Calculated properties

* quaternary Heusler GaCoFeCr (space group F-43m): MGGAC (remark: doubtful: the cells may be in different spin or electronic states, so their differences needn't come from the stated change) magnetic moment 4.17 μB per formula unit
* AlCoO3 (space group R-3): r2SCAN meta-GGA magnetic moment 0.00 μB per formula unit
* InSc3Se6 (space group I4_1/amd): r²SCAN+rVV10 magnetic moment 0.00 μB per formula unit
* Ti5Be2B4 (space group Cmmm): r2SCAN meta-GGA magnetic moment 0.00 μB per formula unit